DFT results

r2SCAN shifted to the HSE06 gap run on O₈PdRbS₂ (space group C2/m) finished: static refractive index n(0) = 1.85, ε∞ = 3.44, 589 nm refractive index = 1.98, birefringence in the long-wavelength limit = 0.169, birefringence at a wavelength of 589 nm = 0.226, E_onset (direct absorption, α = 1/μm) = 2.67 eV
r2SCAN+rVV10 shifted to the HSE06 gap run on NH4ZnBr3 (space group P1) finished: static refractive index n(0) = 1.72, ε∞ = 2.96, 589 nm refractive index = 1.75, birefringence in the long-wavelength limit = 0.019, birefringence at a wavelength of 589 nm = 0.020, νd = 32
r2SCAN+rVV10 shifted to the HSE06 gap run on ClPrTe (space group P4/nmm) finished: static refractive index n(0) = 2.82, ε∞ = 7.97, 589 nm refractive index = 3.10, birefringence in the long-wavelength limit = 0.216, birefringence at a wavelength of 589 nm = 0.298, E_onset (direct absorption, α = 1/μm) = 1.35 eV
r2SCAN+rVV10 shifted to the HSE06 gap run on I₇Ta₃Te (space group P6₃mc) finished: static refractive index n(0) = 2.87, ε∞ = 8.25, 589 nm refractive index = 2.87, birefringence in the long-wavelength limit = 0.211, birefringence at a wavelength of 589 nm = 0.249, E_onset (direct absorption, α = 1/μm) = 1.30 eV
r2SCAN shifted to the HSE06 gap run on NbIrCuIn (space group F-43m) finished: static refractive index n(0) = 4.96, ε∞ = 24.6, 589 nm refractive index = 6.99, E_onset (direct absorption, α = 1/μm) = 1.51 eV, theoretical E_onset − Eg = 0.78 eV, E_onset (direct absorption, α = 10/μm) = 1.53 eV
r2SCAN shifted to the HSE06 gap run on AlAsOYb (space group Pmc2₁) finished: static refractive index n(0) = 2.89, ε∞ = 8.34, 589 nm refractive index = 2.60, birefringence in the long-wavelength limit = 0.216, birefringence at a wavelength of 589 nm = 0.341, E_onset (direct absorption, α = 1/μm) = 1.46 eV
r2SCAN+rVV10 shifted to the HSE06 gap run on Na₃Sb₂ScSe₆ (space group C2/m) finished: static refractive index n(0) = 3.14, ε∞ = 9.89, 589 nm refractive index = 4.31, birefringence in the long-wavelength limit = 0.499, birefringence at a wavelength of 589 nm = 1.555, E_onset (direct absorption, α = 1/μm) = 2.15 eV
r2SCAN+rVV10 shifted to the HSE06 gap run on C₈H₁₈Cl₂Cu₂S₂ (space group P2₁/c) finished: static refractive index n(0) = 1.80, ε∞ = 3.24, 589 nm refractive index = 1.83, birefringence in the long-wavelength limit = 0.018, birefringence at a wavelength of 589 nm = 0.020, νd = 37